DFT results

## molybdomenite (lead selenite)
DFT-HSE06 results
calculated min. direct gap: 4.12 eV
expt.: band gap 3.17 eV

## Tl3YF6 (space group P2_1/c)
DFT-HSE06 results
calculated min. direct gap: 5.19 eV

## sodium hydrosulfide (NaHS) (space group R3m)
DFT-HSE06 results
calculated min. direct gap: 4.48 eV

## KLuTe2 (space group R-3m)
DFT-HSE06 results
calculated min. direct gap: 3.16 eV

## Sr2BiScO6 (space group P2_1/c)
DFT-HSE06 results
calculated min. direct gap: 3.79 eV

## CaAs2O6 (space group P-31m)
DFT-HSE06 results
calculated min. direct gap: 6.09 eV

## CsMoF4 (space group P4/mmm)
r²SCAN+U results
calculated min. direct gap: 4.00 eV

## GeSi2O6 (space group C2)
DFT-PBE results
calculated min. direct gap: 4.74 eV

## Mg3Al2O6 (space group C2/m)
DFT-HSE06 results
calculated min. direct gap: 6.96 eV
volumetric mass density: 3.66 g cm⁻³
E_hull (compound itself excluded from the hull): 107 meV atom⁻¹

## Rb3CrO(CO3)2 (space group Cmmm)
r²SCAN+U results
calculated min. direct gap: 2.21 eV

## lithium bismuthate (LiBiO3) (space group C2/m)
DFT-HSE06 results
calculated min. direct gap: 2.56 eV
expt.: LiBiO3 (Pccn): optical gap 1.7 eV (diffuse reflectance)

## thallium(I) selenide (Tl2Se) (space group P31m)
r²SCAN+rVV10 results
calculated min. direct gap: 1.31 eV

## Sr3(BO3)P (space group P6_3/mmc)
DFT-HSE06 results
calculated min. direct gap: 3.16 eV

## Ge5O3(BO3)2Te4 (space group C2)
DFT-PBE results
calculated min. direct gap: 1.34 eV

## rocksalt lead selenide
r²SCAN+rVV10 results
calculated min. direct gap: 0.56 eV
expt.: smallest direct gap 0.29 eV (rocksalt, 300 K, direct)

## Rb2ScReO6 (space group P-31c)
DFT-HSE06 results
calculated min. direct gap: 3.75 eV

## K4Mn7As6 (space group P-4m2)
DFT-r2SCAN results
calculated min. direct gap: 0.92 eV

## ZnScGaO4 (space group R3m)
DFT-HSE06 results
calculated min. direct gap: 4.25 eV

## Mg3SbBr3 (space group Pm-3m)
DFT-HSE06 results
calculated min. direct gap: 1.82 eV

## HgScO2F (space group Pmmm)
DFT-HSE06 results
calculated min. direct gap: 4.29 eV
volumetric mass density: 5.64 g cm⁻³
E_hull (compound itself excluded from the hull): 48 meV atom⁻¹

## Hg3BO3 (space group R-3)
DFT-PBEsol results
calculated min. direct gap: 1.99 eV

## CdPtF4 (space group I4/mcm)
DFT-HSE06 results
calculated min. direct gap: 2.98 eV

## TlBeF3 (space group P-62m)
DFT-HSE06 results
calculated min. direct gap: 5.62 eV

## LiVSiO5 (space group P2_1/m)
DFT-HSE06 results
calculated min. direct gap: 3.86 eV

## TlAgSe (space group P4/nmm)
DFT-HSE06 results
calculated min. direct gap: 1.31 eV

## Li2ZnS2 (space group P3m1)
DFT-HSE06 results
calculated min. direct gap: 3.34 eV

## GaV2O4 (space group I4_1md)
r²SCAN+U results
calculated min. direct gap: 0.74 eV

## Na2CdS2 (space group Pbcn)
DFT-HSE06 results
calculated min. direct gap: 2.89 eV

## Na2Be2AsP (space group P-6m2)
DFT-r2SCAN results
calculated min. direct gap: 1.97 eV

## Ac2ZnGeO6 (space group Fm-3m)
DFT-HSE06 results
calculated min. direct gap: 4.64 eV

## CaYFeH5 (space group Imm2)
DFT-HSE06 results
calculated min. direct gap: 1.12 eV

## stannite-type Cu2ZnSiTe4
r²SCAN+rVV10 results
calculated min. direct gap: 0.60 eV
expt.: band gap 1.47 eV (stannite, 300 K, direct)